Computed values

skutterudite RhP₃ by r²SCAN => shear modulus μ 109 GPa, E 267 GPa
RbBa₂OsO₆ in P2₁/c by r²SCAN => density of states at the Fermi energy 0.22 per eV per atom
Zr7Pt10 in Cmce, (311) surface by r²SCAN => surface energy σ 2.02 J m-2
RbSrTiBr6 in Cc by r²SCAN+U+rVV10 => formation energy relative to the convex hull 43 meV per atom, mass per unit volume 4.11 g cm⁻³
inverse perovskite Ba₃SiO by r²SCAN => magnetic moment per atom 0.00 Bohr magnetons per atom
CaY₂In₃ in P4/mmm by r²SCAN => electron occupation of the 4d subshell per yttrium atom 2.1, band center ε_4d − E_F of occupied Y states -2.02 eV, electron occupation of the 5s subshell per indium atom 1.3, band center ε_5s − E_F of occupied In states -5.71 eV, electron occupation of the 5p subshell per indium atom 2.4, band center ε_5p − E_F of occupied In states -2.02 eV
GeAsSe in Pnna by r²SCAN+rVV10 => vibrational Helmholtz energy A_vib at 50 K 30 meV per atom, vibrational Helmholtz energy A_vib at 100 K 25 meV per atom, vibrational Helmholtz energy A_vib at 200 K 4 meV per atom, vibrational Helmholtz energy A_vib at 298 K -28 meV per atom, vibrational Helmholtz energy A_vib at 600 K -170 meV per atom, vibrational Helmholtz energy A_vib at 1000 K -416 meV per atom
AgGeBO₄ in I4̄, CB electrons by HSE06 + SOC => Seebeck coefficient (1e+18 cm⁻³ doping, 900 K) -525 μV/K, Seebeck coefficient (1e+19 cm⁻³ doping, 900 K) -328 μV/K, Seebeck coefficient (1e+20 cm⁻³ doping, 900 K) -148 μV/K
LaScPd₂In₂ in P3̄m1 by GGA-PBEsol => formation energy per atom -0.72 eV atom⁻¹
Ge3C in P-4m2 by GGA-PBEsol (remark: without LO-TO splitting) => highest Γ-point phonon frequency 552 1/cm
CSe2 in Pbcn, at 6 GPa by evGW@r²SCAN => theoretical band gap 2.19 eV
Sr₂ZnBiP in P2₁/m by r²SCAN+rVV10 (remark: without LO-TO splitting) => highest Γ-point phonon frequency 370 1/cm
BaZnGa in Cmce by r²SCAN => perceptual lightness L* 75, a* 6, b* value 10, CIE 1976 a,b chroma 12
Na₂S₄O₆·2H₂O in C2, p-type transport by r²SCAN + SOC => Seebeck coefficient (1e+18 cm⁻³ doping, 300 K) 703 μV/K, Seebeck coefficient (1e+19 cm⁻³ doping, 300 K) 504 μV/K, Seebeck coefficient (1e+20 cm⁻³ doping, 300 K) 305 μV/K, Seebeck coefficient (1e+21 cm⁻³ doping, 300 K) 102 μV/K
rhombohedral Zr₃O(112̄3) on orthorhombic NiSi(111) by r²SCAN+rVV10 => work of interfacial separation 4.60 J m-2, shortest interfacial contact distance 1.95 Å, ΔΦ (Zr₃O relative to NiSi) -0.62 eV
P63/mmc Cr2AlC(10-10) on I-42d ZnSnSb2(110) by r²SCAN+rVV10 with HSE06 band edges (remark: this method failed a lab check: a barrier's change between two metals on one substrate) => n-type Schottky barrier height 0.266 eV, p-type Schottky barrier height 0.0961 eV